DFT results

## CrWMoO6 (P-31c)
r²SCAN+U results
magnetic moment per atom: 0.67 μB/atom

## Ce2Pd2Cd (P4/mbm)
r²SCAN results
magnetic moment per atom: 0.00 μB/atom

## BaSn5 intermetallic (No. 191)
r²SCAN results
magnetic moment per atom: 0.00 μB/atom

## Zr2VS4Se2 (No. 8)
MVS results
magnetic moment per atom: 0.11 μB/atom

## K4PtSn5Ge4 (potassium platinum tin germanide) (No. 107)
r²SCAN+rVV10 results
magnetic moment per atom: 0.00 μB/atom

## K2Cu3PdF12 (potassium copper palladium fluoride) (No. 5)
r²SCAN results
magnetic moment per atom: 0.00 μB/atom

## Hf2ZrN4 (hafnium zirconium nitride) (No. 122)
r²SCAN results
magnetic moment per atom: 0.00 μB/atom

## SiTe (silicon monotelluride) (No. 62)
HSE06+D3 results
magnetic moment per atom: 0.00 μB/atom